Calculated properties

## rhombohedral strontium iridium silicide (Sr$_2$IrSi) (space group R3m, no. 160)
r2SCAN+rVV10 results
shear elastic modulus: 10.9 GPa
modulus of elasticity: 29.7 GPa
Poisson's ratio: 0.36
theoretical density: 5.30 g/cc
bulk modulus: 33.3 GPa
A$_U$: 5.3

## monoclinic Sr$_4$Ca$_3$Au$_2$ intermetallic (space group C2/m, no. 12)
r2SCAN results
shear elastic modulus: 9.0 GPa
modulus of elasticity: 23.4 GPa
Poisson's ratio: 0.31
theoretical density: 4.00 g/cc
bulk modulus: 20.2 GPa
A$_U$: 0.52